DFT results

| crystal | symmetry | functional | phonon free energy at 50 K [meV per atom] | phonon free energy at 100 K [meV per atom] | phonon free energy at 200 K [meV per atom] | phonon free energy at 298 K [meV per atom] | phonon free energy at 600 K [meV per atom] | phonon free energy at 1000 K [meV per atom] |
|---|---|---|---|---|---|---|---|---|
| tetragonal MgTi₂O₄ | No. 88 | r2SCAN+U | 71 | 70 | 65 | 52 | -22 | -175 |
| Bi2TeS2 | R3m | r2SCAN+rVV10 | 21 | 14 | -14 | -53 | -218 | -496 |